When CrFe2SnC (space group C2/m) is calculated with r²SCAN, the elastic stiffness constant C44 is 55.8 GPa, the elastic stiffness constant C55 is 70.0 GPa, the elastic stiffness constant C66 is 85.1 GPa, the elastic stiffness constant C15 is 3.1 GPa, the elastic stiffness constant C25 is 5.2 GPa and the elastic stiffness constant C35 is -1.3 GPa. We ran r2SCAN+rVV10 on Li2MnUTe4 (space group P2/m) and found that its magnetic moment is 0.88 μB/atom. When orthorhombic Ba2FeNi2N2 (001) (space group Cmce, orthorhombic) (terminated by a half-occupied layer of Fe, with Ba beneath) is calculated with r²SCAN, the WF is 2.26 eV. When tetragonal CaZrFe4Si4 (space group P4/mmm, tetragonal) is calculated with r²SCAN, the Drude plasma energy ħΩ_p is 3.10 eV, the rms band velocity at the Fermi level is 3.47 ×10⁵ m/s, the ρλ is 20.5 ×10⁻¹⁶ Ω m², the lowest plasma frequency ωp is 2.79 eV, the ħω_p (max) is 3.25 eV and the ρλ product along the best axis is 18.7 ×10⁻¹⁶ Ω m². When ZrPd3Au2 (space group Cmmm) (-2% biaxial strain in the (001) plane) is calculated with PBEsol, the lowest zone-centre optic mode frequency (negative when imaginary) is 86.08 1/cm. When a substitutional Mg impurity at the Al site (Mg_Al) in orthorhombic ZnInAlO4 (space group Cmcm, orthorhombic) (in the growth that favours it most) is calculated with r2SCAN with HSE06 band edges (remark: further charges may be stable), the formation energy ΔEf with the Fermi level at the center of the bandgap is 1.04 eV. When NbWGe4 (space group C2/m) is calculated with LDA (remark: doubtful: it includes the strain energy of another functional's geometry), the E_f is -0.18 eV/atom. We ran r2SCAN+rVV10 on SrAgSnTe3 (space group P21/m) and found that its DOS at the Fermi level (SOC included) is 0.50 per eV per atom.